{"compound": "tantalum molybdenum sulfide Ta₄MoS₁₀", "space_group": "R3m", "method": "r²SCAN+rVV10", "unit cell volume (hexagonal axes, Z = 3) [Å³]": 865.0}
{"compound": "Mg3AuN", "space_group": "Pm-3m", "method": "r²SCAN+SOC", "conventional cell volume [Å³]": 75.22, "number of formula units Z": 1}